- cubic HfMo2(111)/cubic ZrMo2(111) stack: r2SCAN+rVV10 W_sep 6.62 J/m^2, shortest interfacial contact distance 2.65 Å, work function difference (HfMo2 minus ZrMo2) -1.07 eV
- Immm K2PtS2(011) on Fd-3m Si(110): r2SCAN+rVV10 W_sep 0.329 J/m^2, shortest interfacial contact distance 3.34 Å, interface dipole -1.87 eV
- Pnma LaGaO3(001) on Ia-3 Gd2O3(110): r2SCAN+rVV10 W_sep 1.86 J/m^2, shortest interfacial contact distance 2.24 Å, interface dipole 1.75 eV
- P-6m2 MoC(10-10) on C2/m As2Te3(100): r2SCAN+rVV10 (remark: this method failed a lab check: work of separation) W_sep 0.78 J/m^2
- cubic BaZrO3(110)/cubic UO3(110) stack, lattice match 2: r2SCAN+rVV10 W_sep 2.52 J/m^2, shortest interfacial contact distance 2.05 Å, interface dipole -0.646 eV
- rhombohedral Sb2Te3(0001)/rhombohedral GeSb2Te4(0001) stack: r2SCAN+rVV10 W_sep 0.339 J/m^2, shortest interfacial contact distance 3.90 Å, interface dipole 0.00723 eV
- hexagonal WN(10-10)/cubic SrF2(111) stack: r2SCAN+rVV10 (remark: this method failed a lab check: work of separation) W_sep 0.62 J/m^2
- Pm-3m Ca3BiN(110) on Fm-3m K2PtCl6(110): r2SCAN+rVV10 W_sep 1.46 J/m^2, shortest interfacial contact distance 2.66 Å